Computed values

crystal  symmetry  theory  result
calcite lutetium borate  -  DFT-r2SCAN  cell volume (hexagonal axes) 337.8 Å³; number of formula units Z 6; volume per atom 11.26 Å³
WFe2Ni  I-4m2  DFT-PBEsol  cell volume (Z = 2) 92.93 Å³
Ca5Pt2Sb  I4/mcm  DFT-r2SCAN  cell volume 880.0 Å³; number of formula units Z 4
BaIn2Sb  P4mm  HISS  cell volume (Z = 1) 135.3 Å³; volume per atom 33.83 Å³
Pr3Ni6Si2  Im-3m  DFT-PBE  cell volume 722.5 Å³; number of formula units Z 4; volume per atom 16.42 Å³
La3RhPt  P21/m  DFT-r2SCAN  cell volume (Z = 2) 294.4 Å³
Ti4Au2SiN2  P6_3/mmc  DFT-r2SCAN  cell volume 241.2 Å³; number of formula units Z 2
KMoF4  Fdd2  DFT-r2SCAN  cell volume 716.2 Å³; number of formula units Z 8
wurtzite gallium antimonide  -  MACE-MPA-0 (machine-learned potential)  cell volume (Z = 2) 118.9 Å³
Ge3S2Se  I4/mmm  DFT-PBE  cell volume (Z = 2) 251.9 Å³
tantalum nitride (TaN)  I4_1md  DFT-HSE06  cell volume (8 atoms) 85.41 Å³
Au3Zn8  C2/m  PET-OMat-S (machine-learned potential)  cell volume 342.3 Å³; number of atoms in the cell 22
Cd2UO5  C2/c  DFT-r2SCAN  cell volume (Z = 4) 468.5 Å³
CuZrTi2S6  R-3  DFT-r2SCAN  cell volume (hexagonal axes) 561.3 Å³; number of atoms in the cell 30
Cd2SSe  Cm  Stillinger-Weber (force field)  cell volume 209.8 Å³; number of formula units Z 2; volume per atom 26.23 Å³
Li2MgSiS4  Pmn2_1  DFT-r2SCAN  cell volume (16 atoms) 322.4 Å³
Ba2AgSb  Fm-3m  SevenNet-0 (machine-learned potential)  cell volume (16 atoms) 590.5 Å³
LiOsCa2O6  Fm-3m  DFT-PBE  cell volume (40 atoms) 459.8 Å³
Ir2CoNiCu2Al6  I4mm  AM05  cell volume 301.9 Å³; number of formula units Z 2; volume per atom 12.58 Å³
hexagonal close-packed yttrium  -  DFT (LDA)  cell volume 60.19 Å³; number of atoms in the cell 2
LuAgS2  I4_1md  r2SCAN+rVV10  cell volume 330.7 Å³; number of formula units Z 4; volume per atom 20.67 Å³
W22N23  Cmmm  DFT-r2SCAN  cell volume (90 atoms) 1034 Å³
As4O4F12  P-1  r2SCAN+D4  cell volume 264.8 Å³; number of formula units Z 1; volume per atom 13.24 Å³
Ga8Sb5As3  I-4m2  DFT-PBEsol  cell volume 841.4 Å³; number of formula units Z 2
HfIr2B2C  I4/mmm  DFT-r2SCAN  cell volume 143.2 Å³; number of formula units Z 2
Al5P2As3  Imm2  DFT-PBEsol  cell volume 438.0 Å³; number of formula units Z 2
Au4Ag5  I4/mmm  MACE-MPA-0 (machine-learned potential)  cell volume 323.6 Å³; number of atoms in the cell 18; volume per atom 17.98 Å³
Hf2TiVO8  Pmmm  SevenNet-l3i5 (machine-learned potential)  cell volume (Z = 2) 279.5 Å³; volume per atom 11.65 Å³
Ti2MoSi2  C2/m  DFT-r2SCAN  cell volume (10 atoms) 147.2 Å³
Ni3Ge2Sb  P6/mmm  DFT (LDA)  cell volume 85.56 Å³; number of atoms in the cell 6
CsCeCo2F8  R-3  r2SCAN+U  cell volume (hexagonal axes, Z = 3) 623.9 Å³
La2Pt4InSn  P-3m1  DFT-r2SCAN  cell volume 176.6 Å³; number of atoms in the cell 8; volume per atom 22.07 Å³